{"compound": "Na3Mn2SbO6", "space_group": "C2/m", "system": "T/K = 300", "method": "r2SCAN+U", "lattice thermal conductivity [W/(m K)]": 5.5, "isotopically pure lattice thermal conductivity [W/(m K)]": 5.5, "lattice thermal conductivity in 100 nm grains [W/(m K)]": 3.8, "lattice thermal diffusivity [mm²/s]": 1.9, "isochoric heat capacity [MJ/(m³ K)]": 2.90, "heat capacity weighted anharmonic linewidth percent of frequency": 2.6}
{"compound": "LiScO2", "space_group": "I41/amd", "system": "T/K = 300", "method": "r2SCAN", "lattice thermal conductivity (a) [W/(m K)]": 5.6, "lattice thermal conductivity (b) [W/(m K)]": 5.6, "lattice thermal conductivity (c) [W/(m K)]": 5.7}
{"compound": "monoclinic BiMnO3", "space_group": "C2/c", "system": "T/K = 600", "method": "r2SCAN+U", "lattice thermal conductivity [W/(m K)]": 1.6, "isotopically pure lattice thermal conductivity [W/(m K)]": 1.6, "lattice thermal conductivity in 100 nm grains [W/(m K)]": 1.4, "lattice thermal diffusivity [mm²/s]": 0.50, "isochoric heat capacity [MJ/(m³ K)]": 3.15, "heat capacity weighted anharmonic linewidth percent of frequency": 8.0}
{"compound": "MnGa2S4", "space_group": "I-4", "system": "at 600 K", "method": "r2SCAN", "lattice thermal conductivity [W/(m K)]": 5.2, "isotopically pure lattice thermal conductivity [W/(m K)]": 5.2, "lattice thermal conductivity in 100 nm grains [W/(m K)]": 3.2, "lattice thermal diffusivity [mm²/s]": 2.8, "isochoric heat capacity [MJ/(m³ K)]": 1.84, "heat capacity weighted anharmonic linewidth percent of frequency": 2.2}
{"compound": "Zr2N2Se", "space_group": "P63/mmc", "system": "at 300 K", "method": "r2SCAN", "lattice thermal conductivity [W/(m K)]": 18, "isotopically pure lattice thermal conductivity [W/(m K)]": 20, "lattice thermal conductivity in 100 nm grains [W/(m K)]": 12, "lattice thermal diffusivity [mm²/s]": 8.5, "isochoric heat capacity [MJ/(m³ K)]": 2.16, "heat capacity weighted anharmonic linewidth percent of frequency": 0.87}
{"compound": "ordered CaSe0.2S0.8", "space_group": "C2/m", "system": "T/K = 600", "method": "r2SCAN", "lattice thermal conductivity (a) [W/(m K)]": 4.4, "lattice thermal conductivity (b) [W/(m K)]": 5.7, "lattice thermal conductivity (c) [W/(m K)]": 4.4}
{"compound": "NaSr3SbO6", "space_group": "R-3c", "system": "at 300 K", "method": "r2SCAN", "lattice thermal conductivity (a) [W/(m K)]": 4.6, "lattice thermal conductivity (b) [W/(m K)]": 4.6, "lattice thermal conductivity (c) [W/(m K)]": 5.5}
{"compound": "NiFe2(PO4)3", "space_group": "R-3c", "system": "at 600 K", "method": "r2SCAN+U", "remark": "metallic, and in good metals electrons carry most of the heat; the lattice part leaves out scattering by electrons, so may be too high", "lattice thermal conductivity (a) [W/(m K)]": 1.5, "lattice thermal conductivity (b) [W/(m K)]": 1.5, "lattice thermal conductivity (c) [W/(m K)]": 1.5}
{"compound": "Li2ThP2", "space_group": "P-3m1", "system": "at 600 K", "method": "r2SCAN", "lattice thermal conductivity (a) [W/(m K)]": 4.0, "lattice thermal conductivity (b) [W/(m K)]": 4.0, "lattice thermal conductivity (c) [W/(m K)]": 2.4}
{"compound": "RbLi2Ga2(BO3)3", "space_group": "P2/c", "system": "T/K = 600", "method": "r2SCAN", "lattice thermal conductivity (c) [W/(m K)]": 1.1}
{"compound": "AlSiTe3", "space_group": "P-31m", "system": "T/K = 600", "method": "r2SCAN+rVV10", "lattice thermal conductivity (a) [W/(m K)]": 3.1, "lattice thermal conductivity (b) [W/(m K)]": 3.1, "lattice thermal conductivity (c) [W/(m K)]": 0.56}
{"compound": "Zn3In2Se6", "space_group": "R3", "system": "T/K = 300", "method": "r2SCAN+rVV10", "lattice thermal conductivity [W/(m K)]": 4.3, "isotopically pure lattice thermal conductivity [W/(m K)]": 4.3, "lattice thermal conductivity in 100 nm grains [W/(m K)]": 2.2, "lattice thermal diffusivity [mm²/s]": 2.7, "isochoric heat capacity [MJ/(m³ K)]": 1.57, "heat capacity weighted anharmonic linewidth percent of frequency": 1.4}
{"compound": "K2SiAs2", "space_group": "Ibam", "system": "T/K = 300", "method": "r2SCAN+rVV10", "lattice thermal conductivity [W/(m K)]": 1.8, "isotopically pure lattice thermal conductivity [W/(m K)]": 1.8, "lattice thermal conductivity in 100 nm grains [W/(m K)]": 1.4, "lattice thermal diffusivity [mm²/s]": 1.3, "isochoric heat capacity [MJ/(m³ K)]": 1.33, "heat capacity weighted anharmonic linewidth percent of frequency": 2.4}
{"compound": "KCuHfSe2S", "space_group": "Cmcm", "system": "T/K = 300", "method": "r2SCAN", "lattice thermal conductivity [W/(m K)]": 2.3, "isotopically pure lattice thermal conductivity [W/(m K)]": 2.3, "lattice thermal conductivity in 100 nm grains [W/(m K)]": 1.8, "lattice thermal diffusivity [mm²/s]": 1.3, "isochoric heat capacity [MJ/(m³ K)]": 1.72, "heat capacity weighted anharmonic linewidth percent of frequency": 3.6}
{"compound": "Na2Si2O5", "space_group": "P21/c", "system": "at 600 K", "method": "r2SCAN", "lattice thermal conductivity [W/(m K)]": 2.4, "isotopically pure lattice thermal conductivity [W/(m K)]": 2.4, "lattice thermal conductivity in 100 nm grains [W/(m K)]": 2.1, "lattice thermal diffusivity [mm²/s]": 0.84, "isochoric heat capacity [MJ/(m³ K)]": 2.80, "heat capacity weighted anharmonic linewidth percent of frequency": 5.5}
{"compound": "FrNiAlF6", "space_group": "Imma", "system": "T/K = 300", "method": "r2SCAN+U", "lattice thermal conductivity [W/(m K)]": 2.2, "isotopically pure lattice thermal conductivity [W/(m K)]": 2.3, "lattice thermal conductivity in 100 nm grains [W/(m K)]": 1.9, "lattice thermal diffusivity [mm²/s]": 0.95, "isochoric heat capacity [MJ/(m³ K)]": 2.36, "heat capacity weighted anharmonic linewidth percent of frequency": 2.4}